Crystal, Symmetry, Functional, Result
AlSi3N5, P21/c, r2SCAN, conventional cell volume 385.2 Å³; number of formula units Z 4
LiMnO2, I41/amd, r2SCAN+U, conventional cell volume 142.2 Å³; number of atoms in the cell 16
PbSnAsF, Amm2, rev-vdW-DF2, conventional cell volume 195.8 Å³; number of atoms in the cell 8
CaSn2F6, P-1, r2SCAN+rVV10, conventional cell volume (18 atoms) 287.5 Å³